Simulation summary

| Crystal | Space group | Theory | Remark | Result |
|---|---|---|---|---|
| orthorhombic HFeSe₂ | Pnnm, no. 58 | LDA | another spin order may be lower | total magnetic moment 0.84 μB per formula unit |
| cubic RuIrO₃ | Pm3̄m, no. 221 | WC | doubtful | total magnetic moment per formula unit 0.00 μB |
| cubic InTcSc₂ | Fm3̄m, no. 225 | r2SCAN | - | total spin moment per formula unit 0.00 μB |
| Na2CrSe3 | C2/m | r2SCAN | - | magnetic moment 2.06 μB per formula unit |
| monoclinic V₂O₅ | P2₁/c, no. 14 | r²SCANh | - | magnetic moment per formula unit 0.00 μB |
| Mn3Nb(PO4)6 | R3 | r²SCAN+U | - | magnetic moment 2.00 μB per formula unit |
| TlHf₂C MAX phase | - | r2SCAN | - | magnetic moment per formula unit 0.00 μB |
| tetragonal NiIn₂F₄ | I4/mmm, no. 139 | PBEsol | not the ground state | total spin moment 2.00 μB per formula unit |
| rhombohedral ScBr | R3̄m, no. 166 | r²SCAN+D4 | the magnetic order is undecided | magnetic moment 0.85 μB/formula unit |
| cubic PuKO₃ | Pm3̄m, no. 221 | r²SCAN+U | - | net magnetic moment 0.00 μB per formula unit |
| tetragonal NiRu₂Fe₂ | I4mm, no. 107 | revTPSS | another spin order may be lower | magnetic moment 5.31 μB/formula unit |
| tetragonal ScCsTe₂ | I4̄2d, no. 122 | r2SCAN | - | magnetic moment 0.00 μB per formula unit |
| zinc-blende CoO | - | r2SCAN | - | net magnetic moment 0.00 μB per formula unit |
| Ti2WFe | P4/mmm | r2SCAN | - | magnetic moment 0.00 μB per formula unit |
| CaRh3C | Pm-3m | r2SCAN | - | magnetic moment per formula unit 0.37 μB |
| monoclinic Ga₃NiO₃ | Cm, no. 8 | r2SCAN | - | magnetic moment 0.00 μB per formula unit |
| LiSnCl3 | R3c | r2SCAN | - | magnetic moment 0.00 μB/formula unit |
| monoclinic WCd₂AgO₆ | C2/m, no. 12 | r2SCAN | - | magnetic moment per formula unit 0.00 μB |
| tetragonal FeRu₂Nb | P4/mmm, no. 123 | LDA (VWN) | other calculations of this phase find no net moment | net moment 3.97 μB/formula unit |
| orthorhombic Na₂Si₂O₅ | Pbam, no. 55 | r2SCAN | - | total magnetic moment per formula unit 0.00 μB |
| cubic Sc₂CuTe₄ | Fd3̄m, no. 227 | r2SCAN | - | total spin moment 0.00 μB/formula unit |
| trigonal NiPd₃Co₂ | P3m1, no. 156 | PBEsol | another spin order may be lower | magnetic moment 4.92 μB per formula unit |
| monoclinic Cr₂FeTe₄ | C2/m, no. 12 | r2SCAN | - | net magnetic moment 9.77 μB per formula unit |
| KAgFe2Te4 | P2 | r²SCAN+rVV10 | - | magnetic moment 0.00 μB/formula unit |